compound & symmetry & method & remark & result & measured \\
\hline
Ni2NbBO6 & Pnma & r2SCAN+U & - & Néel point 16 K; T_MF 23 K; Weiss temperature 10 K; bandwidth of the spin-wave dispersion 9.8 meV; maximum magnon propagation speed 1.2 km s⁻¹ & - \\
CaFeSiO5 & C2/c, No. 15 & r2SCAN+U & - & Néel point 50 K; T_MF 76 K; Weiss temperature 34 K; bandwidth of the spin-wave dispersion 16 meV; maximum magnon propagation speed 2.7 km s⁻¹; minimum spin-wave velocity 1.5 km s⁻¹ & - \\
Ba2Fe2OS2F2 & I4/mmm, No. 139 & r2SCAN & - & Néel point 105 K; T_MF 298 K; Weiss temperature -132 K; bandwidth of the spin-wave dispersion 51 meV; maximum magnon propagation speed 16 km s⁻¹ & - \\
GaGeMoO6 & P42nm & r2SCAN+U & - & Néel point 41 K; T_MF 53 K; Weiss temperature -54 K; bandwidth of the spin-wave dispersion 28 meV; maximum magnon propagation speed 19 km s⁻¹; minimum spin-wave velocity 9.5 km s⁻¹ & - \\
BaYCuCoO5 & P4mm, No. 99 & r2SCAN & - & Néel point 487 K; T_MF 892 K; Weiss temperature -960 K; bandwidth of the spin-wave dispersion 491 meV; maximum magnon propagation speed 64 km s⁻¹; minimum spin-wave velocity 24 km s⁻¹ & - \\
vanadium chloride VCl3 & P-1, No. 2 & r2SCAN+U+rVV10 & - & Néel point 17 K; T_MF 65 K; Weiss temperature 48 K; bandwidth of the spin-wave dispersion 32 meV; maximum magnon propagation speed 2.4 km s⁻¹ & VCl3 (hexagonal, R-3): Curie-Weiss temperature = -30.1 K \\
CsGd2CuSe3S & Cmcm, No. 63 & r2SCAN+rVV10 & - & Néel point 10 K; T_MF 15 K; Weiss temperature -19 K; bandwidth of the spin-wave dispersion 1.3 meV; maximum magnon propagation speed 0.63 km s⁻¹; minimum spin-wave velocity 0.36 km s⁻¹ & - \\
scandium manganese copper carbide Sc2MnCuC & P4/mmm, No. 123 & r2SCAN & With all its spins parallel, the crystal lies 229 meV per spin above this order in r2SCAN, which is far more than in the model. So its spins don't follow the model, and none of these values can be relied on & Néel point 973 K; T_MF 1410 K; bandwidth of the spin-wave dispersion 402 meV; maximum magnon propagation speed 72 km s⁻¹ & - \\
silver manganese indium selenide AgMn2InSe4 & I-42m, No. 121 & r2SCAN & - & Néel point 177 K; T_MF 271 K; Weiss temperature -291 K; bandwidth of the spin-wave dispersion 29 meV; maximum magnon propagation speed 14 km s⁻¹; minimum spin-wave velocity 7.5 km s⁻¹ & - \\
yttrium cobalt fluoride YCoF6 & C2, No. 5 & r2SCAN+U & - & Néel point 3.5 K; T_MF 4.8 K; Weiss temperature -5.5 K; bandwidth of the spin-wave dispersion 0.71 meV; maximum magnon propagation speed 0.58 km s⁻¹; minimum spin-wave velocity 0.08 km s⁻¹ & - \\
GdPS4 & I41/acd, No. 142 & r2SCAN & - & Néel point 4.4 K; T_MF 5.9 K; Weiss temperature -2.4 K; bandwidth of the spin-wave dispersion 0.57 meV; maximum magnon propagation speed 0.18 km s⁻¹ & - \\
calcium actinium chromium oxide CaAcCr2O8 & I-4m2, No. 119 & r2SCAN+U & - & Néel point 18 K; T_MF 24 K; Weiss temperature -6.1 K; bandwidth of the spin-wave dispersion 19 meV; maximum magnon propagation speed 6.9 km s⁻¹; minimum spin-wave velocity 2.3 km s⁻¹ & - \\
Sc-Co-Al compound Sc2Co3Al & R-3m, No. 166 & r2SCAN & - & Néel point 647 K; T_MF 1150 K; Weiss temperature 1130 K; bandwidth of the spin-wave dispersion 728 meV; maximum magnon propagation speed 12 km s⁻¹ & - \\
magnesium iron gallium oxide MgFeGaO4 & Imma, No. 74 & r2SCAN+U & - & Néel point 32 K; T_MF 54 K; Weiss temperature -22 K; bandwidth of the spin-wave dispersion 11 meV; maximum magnon propagation speed 2.5 km s⁻¹; minimum spin-wave velocity 1.0 km s⁻¹ & - \\
Ca2Fe(PO4)2·2H2O & P-1 & r2SCAN+U & - & Néel point 1.5 K; T_MF 6.9 K; Weiss temperature -6.6 K; bandwidth of the spin-wave dispersion 0.92 meV; maximum magnon propagation speed 0.73 km s⁻¹; minimum spin-wave velocity 0.06 km s⁻¹ & - \\
strontium lanthanum iron oxide SrLaFeO4 & I4mm, No. 107 & r2SCAN & - & Néel point 378 K; T_MF 857 K; Weiss temperature -782 K; bandwidth of the spin-wave dispersion 98 meV; maximum magnon propagation speed 41 km s⁻¹ & SrLaFeO4 (K2NiF4 type, I4/mmm): Néel temperature = 380 K \\